Computed values

At the r2SCAN+rVV10 level, Zn₂AsN₃ [Cmc2₁, No. 36] shows a shear elastic modulus of 88 GPa and an elastic modulus of 226 GPa.

According to GW (G₀W₀@r2SCAN), ScGa(BO₃)₂ [R3̄, No. 148] has a calculated bandgap energy of 7.8 eV.

According to r2SCAN+rVV10, Cs₃Rb₃CdBr₈ [R3̄m, No. 166] has a calculated smallest direct gap of 3.93 eV.

At the r²SCAN level, CaMoN₂ [P6₃/mmc, No. 194] shows a calculated smallest direct gap of 1.16 eV.

According to r2SCAN with HSE06 band edges, a vacant Ba site (Va_Ba) in stillwellite-type BaBPO₅ has a spectral width of the emission at T = 300 K (e⁻ capture, initial q = -1) of 0.83 eV.

According to r²SCAN, Ba₃InHf₂O₉ [P3̄m1, No. 164] has a normalized volume derivative of the magnetic moment, (V/M)(dM/dV) of 0.46 and a K of 144 GPa.

At the HSE level, ZnTiO3 [Fddd] shows a calculated bandgap energy of 4.4 eV. In experiments on ZnTiO3 (R-3), the band gap is 3.1 eV.

At the r2SCAN+rVV10 level, KAg₂ReBr₈ [P1̄, No. 2] shows a modulus of the Re atomic spin moment with SO coupling of 1.82 Bohr magnetons.

According to r²SCAN, La₃UO₆Cl₃ [P6₃/m, No. 176] has an electric field gradient (EFG) Vzz at oxygen nuclei of 1.12 ×10²¹ V/m², an EFG asymmetry parameter η at the O site of 0.04, an O quadrupolar coupling constant CQ (absolute value) of 0.694 MHz, an O NQR frequency ν_NQR (highest line) of 0.208 MHz, an electric field gradient (EFG) Vzz at chlorine nuclei of -2.20 ×10²¹ V/m² and an EFG asymmetry parameter η at the Cl site of 0.68.

According to r2SCAN+U, KSrMoF₆ [P3̄1c, No. 163] has a ΔE_hull of 54 meV/atom and a ρ of 3.45 g/cm^3.

At the PET-MAD-S 1.6+D3(BJ) (machine-learned potential) level, RbNaCdTe₂ [I4̄m2, No. 119] shows a B0 of 20 GPa.

At the r2SCAN+rVV10 with HSE06 band edges level, a Sn-on-Ti antisite (Sn_Ti) in TiSnO₃ [P2₁/m, No. 11] (defect formation energy minimized over growth conditions) (remark: further charges may be stable) shows an E_form (EF at midgap) of 0.68 eV.

At the r²SCAN level, La₂Ni₃IrSi₄ [P4̄m2, No. 115] shows a lanthanum 5d occupation number per atom of 2.4, a barycentre of the filled part of the La 5d band referenced to the Fermi energy of -2.97 eV, a lanthanum 4f occupation number per atom of 0.2, a barycentre of the filled part of the La 4f band referenced to the Fermi energy of -2.11 eV, a nickel 3d occupation number per atom of 8.8 and a barycentre of the filled part of the Ni 3d band referenced to the Fermi energy of -2.32 eV.

At the HSE06 with spin–orbit coupling level, Nb₂NiRuSn₂ [I4̄2d, No. 122] shows a Seebeck coefficient Sa of the undoped material at 600 K of -93 μV K⁻¹, a Seebeck coefficient Sa of the undoped material at 900 K of -117 μV K⁻¹, an intrinsic Seebeck coefficient along the c axis at 600 K of 22 μV K⁻¹ and an intrinsic Seebeck coefficient along the c axis at 900 K of -25 μV K⁻¹.

According to r²SCAN, CsLiIrF6 [P312] has a 300 K effective density of valence-band states NV of 1.3e+21 cm⁻³, a ΔE to next VB (same spin) of 0.01 eV and an energy separation between the spin-up and spin-down valence-band maxima of 0.26 eV.

According to r²SCAN, TmFe₆Sn₆ [P6/mmm, No. 191] has a thulium 5d occupation number per atom of 2.6, a barycentre of the filled part of the Tm 5d band referenced to the Fermi energy of -2.99 eV, an iron 3d occupation number per atom of 6.8, a barycentre of the filled part of the Fe 3d band referenced to the Fermi energy of -2.91 eV, a tin 5s occupation number per atom of 1.4 and a barycentre of the filled part of the Sn 5s band referenced to the Fermi energy of -8.11 eV.

At the HSE level, Fe2CoPt5Ni4 [P1] (remark: doubtful: it includes the strain energy of another functional's geometry) shows a ΔE_mix vs. P1̄ FePt₃Ni₂ and P1̄ FeCo₃Ni₂ of -29.16 meV/atom.

According to r²SCAN, Sr₃WO₆ [R3̄c, No. 167] has a calculated bandgap energy of 3.5 eV.

At the r²SCAN level, La₂Au₄InGa₃ [P4̄m2, No. 115] shows an electric field gradient (EFG) Vzz at lanthanum nuclei of 5.42 ×10²¹ V/m², an EFG asymmetry parameter η at the La site of 0.14, a La quadrupolar coupling constant CQ (absolute value) of 27.0 MHz, a La NQR frequency ν_NQR (highest line) of 5.77 MHz, an electric field gradient (EFG) Vzz at indium nuclei of -7.27 ×10²¹ V/m² and an EFG asymmetry parameter η at the In site of 0.00.

At the r²SCAN level, Sr2Ca3Ag2 [C2/m] shows a C44 of 16.2 GPa, a C55 of 8.1 GPa, a C66 of 12.7 GPa, a C15 of -0.2 GPa, a C25 of -1.0 GPa and a C35 of 2.9 GPa.

According to r²SCAN, YRhGe₂ [Immm, No. 71] has an average interband contribution to Im(ε) in the 800–2500 nm range of 26.

According to r²SCAN, InGa₃PSb₃ [Amm2, No. 38] (ε_biax = -1.5% in the (100) plane) has a strong-absorption onset (α = 10 μm⁻¹) of 1.730 eV, a reflectivity R(λ = 589 nm) of 41.16 %, a refractive index n (λ = 589 nm) of 4.303, a refractive index n (λ = 193 nm) of 0.938 and an optical extinction coefficient at a wavelength of 193 nm of 2.461.

At the r2SCAN+rVV10 level, LaAsSe [P2₁/m, No. 11] shows an absorption cross section per unit volume of a small sphere in water from 400 to 700 nm of 8.4 μm²/μm³ and an absorption cross section per unit volume of a small sphere in water from 700 to 1350 nm of 3.0 μm²/μm³.

According to r²SCAN, schafarzikite-type MgSb₂O₄ has a net magnetic moment μ of 0.0 μB/atom.

According to r²SCAN, Ho3CuSnS7 [P63] has a shear elastic modulus of 31.5 GPa, an elastic modulus of 81.6 GPa, a Poisson ratio of 0.30, a ρ of 5.92 g/cm^3, a K of 65.9 GPa and a universal elastic anisotropy index of 0.21. When it is measured, the density is 6.01 g/cm³ (hexagonal, calculated from X-ray cell).

According to r²SCAN, Li₂La₂Ge₃ [Cmcm, No. 63] has a D(EF) of 0.16 per eV per atom.

According to r²SCAN, Co₅Cu [Amm2, No. 38] has a ρ of 9.21 g/cm^3, a cohesive energy per atom of 4.49 eV/atom and an electronic DOS g(EF) of 0.68 per eV per atom.

At the r²SCAN level, Hf₃VCo₄ [P4/mmm, No. 123] (ε_biax = +2% in the (001) plane) shows a calculated bandgap energy of 0.0 eV.

According to r²SCAN, Ba₂Pt₆GeSi [C2/m, No. 12] has a bare conduction-electron plasma energy Ep of 3.42 eV, a minimum unscreened plasma energy over polarizations of 2.93 eV, an energy of the lowest plasmon mode of 11.96 eV, an opaque-surface solar absorptance α_sol of 45 %, a visible light transmittance of a 10 nm film of 23 % and an energy width ΔE of the hyperbolic window of 0.00 eV.

According to r2SCAN+rVV10, KAg₃Br₆ [Cmmm, No. 65] has a plasma energy of 1.55 eV, an RMS Fermi velocity of 2.94 ×10⁵ m/s, a product of electrical resistivity ρ and carrier mean free path λ of 65.5 ×10⁻¹⁶ Ω m², a min. plasma freq. of 0.87 eV, a highest plasma frequency ωp in any direction of 2.08 eV and a ρλ product along the best axis of 35.6 ×10⁻¹⁶ Ω m².

According to r2SCAN with spin–orbit coupling, YMoMnSi2 [I-4m2] has a μ_orb of Y (spins ∥ c) of -0.001 Bohr magnetons and a μ_orb of Mo (spins ∥ c) of -0.011 Bohr magnetons.

At the r²SCAN level, CuIrSiS₄ [Imma, No. 74] (temp. 600 K) shows a wavenumber below which vibrational modes carry 50% of the heat current of 55 cm^-1 and a wavenumber below which vibrational modes carry 90% of the heat current of 159 cm^-1.